CoSc7Br12 (R-3) by HSE06 → calculated electronic band gap 0.7 eV
MgPdCu (Pnma) by r2SCAN → cell volume per atom 14 Å³ per atom
ZnGa2Te2Se2 (P1) by r2SCAN+rVV10 shifted to the HSE06 gap → long-wavelength refractive index 2.81, electronic dielectric constant 7.90, refractive index at a wavelength of 589 nm 3.20, double refraction at long wavelengths 0.080, birefringence at 589 nm 0.247, direct absorption onset at α = 1 μm⁻¹ 2.24 eV
C13H10CuN2O6 (P-1) by HSE06 → magnitude of the largest Cu magnetic moment within atomic spheres 0.73 μB
Yb6RuO12 (R-3) by r2SCAN → worst-axis resistivity scaling figure of merit ρ0 × λ 68.9 ×10⁻¹⁶ Ω m², degree of spin polarization of the current -98 %
Sn2OF2 (P21/m) by r2SCAN + spin-orbit coupling → magnitude of the valence-band spin splitting 0.00 meV, VB spin-splitting coefficient α 0.00 eV Å, energy separation of the spin-split conduction bands 0.00 meV, spin-splitting parameter α of the conduction band 0.00 eV Å
MgIn4P4Te (P3m1) by r2SCAN+rVV10 → calculated electronic band gap 0.7 eV
RaPu(PO4)2 (C2/c) by r2SCAN+U → hull distance 0.0 meV per atom, volumetric mass density 6.81 g/cm^3
In2F3 (C2/m) by r2SCAN → B/G 2.10, longitudinal elastic wave velocity (vl) 3.40 km/s, shear wave velocity 1.83 km/s, average sound speed v_avg 2.05 km/s, TD 233 K, minimal lattice thermal conductivity (k_min) 0.57 W/(m·K)
CsRe3O6F10 (P-1) by r2SCAN with independent particles and HSE06's gap, where absorption reaches 1 per μm → threshold energy hν for an absorption coefficient of 1 per micron 5.27 eV
Nb3Be2 (P4/mbm) by r2SCAN → magnetic moment 0.0 μB per atom
ordered Hf0.5Zr0.5O2 (Pc), W_Hf-Al_Zr complex, long-range-ordered alloy by r2SCAN (remark: some electrons of Al_Zr–W_Hf(-4) may be the host's own) → (3−/4−) level relative to the valence band maximum 4.36 eV
MnAl2Se2S2 (C2) by r2SCAN and HSE06 → electronic dielectric constant 4.89, ε_ion 2.53, refractive index (RI) 2.21, optical anisotropy Δn 0.019, optical reflectivity at photon energies below Eg 0.142, optical polarizability 22.1 Å³ per formula unit
Ca2InO3F (P4/nmm) by r2SCAN shifted to the HSE06 gap → RI at 589 nm (polarization ⊥ c) 1.80, refractive index n in the crystallographic c direction at λ = 589 nm 1.82
Cs2NaAuO (P4/mmm) by PBEsol → lowest optical phonon frequency at Γ (imaginary shown as negative) 13.87 cm-1
film of Ba3Ir on HfO2 by r2SCAN (remark: a learned potential made the glass; this method failed a lab check: effective work function on HfO₂) → effective workfunction Φ_eff 3.21 eV